Simulation summary

Calculations on Na3Ba(O2)4 (I4/mmm) with r²SCAN yield an energy above hull (E_hull) of 49 meV atom⁻¹, a cohesive energy of 3.45 eV per atom, a density of states at the Fermi level of 0.48 per eV per atom, a γ_band of 13.7 mJ/(mol K²) and a density of 3.29 g/cc.
When NbSe2 (2H, P63/mmc) is measured, the Sommerfeld coefficient is 18.51 mJ/(mol K²). When NbSe2 (hexagonal, P63/mmc) is measured, the density is 6.3 g/cm³ (298 K). Calculations on NbSe₂ (P6₃/mmc, #194) with r2SCAN+rVV10 yield an energy above hull (E_hull) of 21 meV atom⁻¹, a cohesive energy of 5.05 eV per atom, a density of states at the Fermi level of 0.49 per eV per atom, a γ_band of 3.48 mJ/(mol K²) and a density of 6.30 g/cc.
Calculations on ordered ZnSnSb₁.₅As₀.₅ (C2, #5) with r2SCAN+rVV10, harmonic yield an ω_max (r2SCAN) of 230 cm⁻¹, a vibrational contribution to the entropy at 298 K using the r²SCAN functional of 160.0 J/(mol K), a phonon ω_min (r2SCAN, negative if imaginary, else 0) of 0 cm⁻¹, a single-axis r.m.s. atomic displacement √⟨u²⟩ of Sb at T = 0 K (r2SCAN meta-GGA) of 0.0399 Å, a centroid of the Sb-projected phonon DOS calculated with r2SCAN of 124 cm⁻¹ and a r²SCAN average force constant of antimony of 136 N/m.
Calculations on IrNbPtV (Pmmm, #47) with r²SCAN yield an energy above hull (E_hull) of 35 meV atom⁻¹, a cohesive energy of 6.61 eV per atom, a density of states at the Fermi level of 0.58 per eV per atom, a γ_band of 5.48 mJ/(mol K²), a density of 14.65 g/cc and a ΔEf with SOC of -0.628 eV per atom.
Calculations on quadruple perovskite CaCu₃Fe₄O₁₂ (Im-3, #204) with r2SCAN+U yield an energy above hull (E_hull) of 50 meV atom⁻¹, a density of states at the Fermi level of 0.10 per eV per atom, a γ_band of 4.4 mJ/(mol K²) and a density of 5.41 g/cc.
Calculations on anti-CdI2-type OTi₂ (P-3m1, #164) with r²SCAN yield a constant-volume heat capacity at 50 K of 3.9 J/(mol K), a constant-volume heat capacity at 100 K of 21.9 J/(mol K), a constant-volume heat capacity at 200 K of 49.8 J/(mol K), a constant-volume heat capacity at 298 K of 61.5 J/(mol K), a constant-volume heat capacity at 600 K of 71.1 J/(mol K) and a constant-volume heat capacity at 1000 K of 73.5 J/(mol K).
With PBEsol+DMFT, we obtain for CN₄NbTa₄ (P3m1, #156) a γ of 6.23 mJ/(mol K²).
Calculations on Ba₂GaPd₂ (Immm, #71) with r²SCAN yield an energy above hull (E_hull) of 49 meV atom⁻¹, a cohesive energy of 3.63 eV per atom, a density of states at the Fermi level of 0.61 per eV per atom, a γ_band of 7.20 mJ/(mol K²) and a density of 6.88 g/cc.
With r2SCAN+rVV10, we obtain for Ca₆Te₈Y (Fm-3m, #225) an energy above hull (E_hull) of 65 meV atom⁻¹, a cohesive energy of 4.27 eV per atom, a density of states at the Fermi level of 0.40 per eV per atom, a γ_band of 14.1 mJ/(mol K²), a density of 4.47 g/cc and a ΔEf with SOC of -1.759 eV per atom.
Calculations on Ba₄Mn₂NaO₉ (P321, #150) with r2SCAN+U yield an energy above hull (E_hull) of 0.0 meV atom⁻¹, a density of states at the Fermi level of 0.55 per eV per atom, a γ_band of 20.8 mJ/(mol K²) and a density of 5.74 g/cc.
With r²SCAN, we obtain for Co₆Hf₅Zr (Immm, #71) an energy above hull (E_hull) of 2 meV atom⁻¹, a cohesive energy of 5.88 eV per atom, a density of states at the Fermi level of 0.41 per eV per atom, a γ_band of 11.6 mJ/(mol K²), a density of 11.54 g/cc and a ΔEf with SOC of -0.403 eV per atom.
Calculations on CaGeSeO6 (P-31c) with r²SCAN yield a constant-volume heat capacity at 50 K of 15.3 J/(mol K), a constant-volume heat capacity at 100 K of 51.3 J/(mol K), a constant-volume heat capacity at 200 K of 115.2 J/(mol K), a constant-volume heat capacity at 298 K of 156.6 J/(mol K), a constant-volume heat capacity at 600 K of 202.5 J/(mol K) and a constant-volume heat capacity at 1000 K of 216.0 J/(mol K).
With r²SCAN, we obtain for ordered LaIn₀.₂₅Al₀.₇₅ (R-3m, #166) an energy above hull (E_hull) of 76 meV atom⁻¹, a cohesive energy of 4.05 eV per atom, a density of states at the Fermi level of 0.31 per eV per atom, a γ_band of 1.48 mJ/(mol K²) and a density of 5.46 g/cc.
With PBEsol+DMFT, we obtain for MoPRu (P-62m, #189) (lattice fixed to that of ZrRuP) a γ of 11.106 mJ/(mol K²).
With PBEsol+DMFT, we obtain for a (10-10)-oriented film of CuTe₂Ti₆ (film thickness ~12 Å, plane indexed on the ordered lattice, Zr replacing the outermost Ti atoms) a γ of 39.717 mJ/(mol K²).
Calculations on MnAm6Si2S14 (P3) with r²SCAN yield an energy above hull (E_hull) of 0.0 meV atom⁻¹, a cohesive energy of 4.57 eV per atom, a density of states at the Fermi level of 0.59 per eV per atom, a γ_band of 32.0 mJ/(mol K²), a density of 6.65 g/cc and a ΔEf with SOC of -1.658 eV per atom.
With r2SCAN+U, we obtain for Cr₂GeNiO₆ (R3, #146) a S_vib(50 K) of 3 J/(mol K), a S_vib(100 K) of 21 J/(mol K), a S_vib(200 K) of 81 J/(mol K), a S_vib(298 K) of 143 J/(mol K), a S_vib(600 K) of 287 J/(mol K) and a S_vib(1000 K) of 407 J/(mol K).
Calculations on La₃OZn (Cmcm, #63) with r2SCAN+rVV10 yield an energy above hull (E_hull) of 37 meV atom⁻¹, a cohesive energy of 4.80 eV per atom, a density of states at the Fermi level of 0.66 per eV per atom, a γ_band of 7.85 mJ/(mol K²) and a density of 6.69 g/cc.
With r²SCAN, we obtain for AgMg₃Ni₂ (P4/mmm, #123) an energy above hull (E_hull) of 48 meV atom⁻¹, a cohesive energy of 3.00 eV per atom, a density of states at the Fermi level of 0.32 per eV per atom, a γ_band of 4.62 mJ/(mol K²) and a density of 5.43 g/cc.
Calculations on aphthitalite (K₁.₅Na₀.₅SO₄) with r²SCAN yield a constant-volume heat capacity at 50 K of 37.8 J/(mol K), a constant-volume heat capacity at 100 K of 74.9 J/(mol K), a constant-volume heat capacity at 200 K of 106.4 J/(mol K), a constant-volume heat capacity at 298 K of 125.3 J/(mol K), a constant-volume heat capacity at 600 K of 154.0 J/(mol K) and a constant-volume heat capacity at 1000 K of 165.9 J/(mol K).
Calculations on Sc2Ti4Al3N3 (C2/c) with r²SCAN yield an energy above hull (E_hull) of 9 meV atom⁻¹, a cohesive energy of 5.63 eV per atom, a density of states at the Fermi level of 0.41 per eV per atom, a γ_band of 11.5 mJ/(mol K²) and a density of 4.00 g/cc.
Calculations on AsBeNaO₄ (I-4, #82) with a learned potential, harmonic, at constant volume, without any electrons' part, on a structure that the potential relaxed and DFT didn't yield a MLIP harmonic CV(298 K) of 116.2 J/(mol K).
Calculations on CoNNi₂Pt (P4/mmm, #123) with PBEsol+DMFT (remark: not the ground state) yield a γ of 34.490 mJ/(mol K²).
Calculations on Y8GeSe3S3 (R-3m) with r²SCAN yield an energy above hull (E_hull) of 16 meV atom⁻¹, a cohesive energy of 5.45 eV per atom, a density of states at the Fermi level of 0.37 per eV per atom, a γ_band of 13.1 mJ/(mol K²) and a density of 5.13 g/cc.